r2SCAN+rVV10 shifted to the HSE06 gap predicts that C17H12FN3OS2 in P-1 has a direct optical absorption onset E$_{onset}$ at 1 μm⁻¹ of 3.84 eV, a calculated absorption onset relative to the band gap of 0.04 eV, a direct optical absorption onset E$_{onset}$ at 10 μm⁻¹ of 3.94 eV, an absorption coefficient at 589 nm from direct transitions of 0.00 per μm and an ideal PCE at 0.5 μm absorber thickness (direct transitions only) of 0.2 %.